Calculations on Sn₃N₄ in No. 166 with PET-OMAD-S (machine-learned potential) yield a unit cell volume (hexagonal axes) of 270.2 Å³ and a number of formula units Z of 3.
Calculations on ScInZr₄N₆ in No. 12 with HSE06 yield a unit cell volume of 286.1 Å³ and a number of atoms in the cell of 24.
With r2SCAN+D3(BJ), we obtain for HfTi₂Te₂Se₄ in No. 15 a unit cell volume of 899.5 Å³ and a number of formula units Z of 4.
Calculations on Sb₃Al₃PAs₅ in No. 156 with PET-OMat-S+D3(BJ) (machine-learned potential) yield a unit cell volume of 323.3 Å³ and a number of atoms in the cell of 12.
Calculations on Ga₅As₂Sb₃ in No. 160 with vdW-DF-cx yield a unit cell volume (hexagonal axes) of 815.4 Å³ and a number of atoms in the cell of 30.
Calculations on W₂SeSO₈ in No. 8 with PET-OMAD-S (machine-learned potential) yield a unit cell volume of 315.3 Å³, a number of atoms in the cell of 24 and a volume per atom of 13.14 Å³.
With vdW-DF3-opt2, we obtain for As₄XeKrO₆ in No. 216 a unit cell volume (48 atoms) of 1221 Å³ and a volume per atom of 25.43 Å³.
With r2SCAN, we obtain for Na₃LiTi₂F₁₂ in No. 114 a unit cell volume of 466.2 Å³ and a number of formula units Z of 2.
With r2SCAN, we obtain for scheelite-type KTcO₄ a unit cell volume (24 atoms) of 403.9 Å³.
With r2SCAN+U, we obtain for Fe₁₆Ti₇O₃₂ in No. 81 a unit cell volume (55 atoms) of 624.2 Å³.
Calculations on HfZr3O8 in I-42m with PBEsol yield a unit cell volume of 263.7 Å³ and a number of formula units Z of 2.
With PET-OMAD-S (machine-learned potential), we obtain for NaTlCu₂Te₂ in No. 164 a unit cell volume of 150.2 Å³ and a number of atoms in the cell of 6.
With PBE+D3(BJ), we obtain for WTi₂NbS₈ in No. 187 a unit cell volume (Z = 1) of 217.5 Å³.
Calculations on LiPtAgGa in No. 216 with PBE yield a unit cell volume of 248.8 Å³ and a number of formula units Z of 4.
With r2SCAN, we obtain for NaLiZrF₆ in No. 149 a unit cell volume (9 atoms) of 110.0 Å³.
Calculations on SrVI₄ in No. 10 with r2SCAN+D3(BJ) yield a unit cell volume (6 atoms) of 231.3 Å³.
Calculations on Cu(SO4)2 in C2/m with r2SCAN+rVV10 yield a unit cell volume (22 atoms) of 277.0 Å³.
With RPBE, we obtain for PbSn2SSe2 in P-3m1 a unit cell volume of 173.7 Å³ and a number of atoms in the cell of 6.
With r2SCAN, we obtain for Sc₃RhGa₁₂ in No. 123 a unit cell volume (Z = 1) of 262.2 Å³.
Calculations on TaRh₄Al₅ in No. 123 with r2SCAN yield a unit cell volume of 138.7 Å³ and a number of atoms in the cell of 10.
With MACE-MPA-0 (machine-learned potential), we obtain for Cs₅CuBi₂ in No. 166 a unit cell volume (hexagonal axes) of 1165 Å³, a number of formula units Z of 3 and a volume per atom of 48.55 Å³.
Calculations on V₅Ge₃ in No. 140 with OFR2 yield a unit cell volume (32 atoms) of 430.4 Å³.
With PBEsol, we obtain for SrTiN₂ in No. 166 a unit cell volume (hexagonal axes, Z = 3) of 150.1 Å³.
Calculations on LaScAl₂O₆ in No. 164 with PBE yield a unit cell volume (10 atoms) of 121.1 Å³ and a volume per atom of 12.11 Å³.
Calculations on CoIn₃ in No. 136 with r2SCAN yield a unit cell volume (Z = 4) of 328.6 Å³.
With optB88-vdW, we obtain for PbSnO₃ in No. 148 (remark: doubtful: it relaxed to a cell whose proportions differ from the given one's by over 8%) a unit cell volume (hexagonal axes) of 493.5 Å³, a number of formula units Z of 6 and a volume per atom of 16.45 Å³.
With optB86b-vdW, we obtain for TiTeSe4 in Cmcm a unit cell volume of 620.4 Å³ and a number of formula units Z of 4.
Calculations on Ba₄CaCu₂O₆(CO₃) in No. 38 with r2SCAN+U yield a unit cell volume of 545.0 Å³ and a number of formula units Z of 2.
Calculations on GaVCSn in No. 156 with PET-OMat-S (machine-learned potential) yield a unit cell volume (4 atoms) of 69.15 Å³.
Calculations on Cd₂ZnO₃ in No. 44 with r2SCAN yield a unit cell volume of 175.4 Å³ and a number of atoms in the cell of 12.
With LDA, we obtain for Mo₂RuNi in No. 123 a unit cell volume of 53.02 Å³ and a number of atoms in the cell of 4.
With r2SCAN, we obtain for CaAs₂O₆ in No. 162 a unit cell volume (9 atoms) of 103.8 Å³.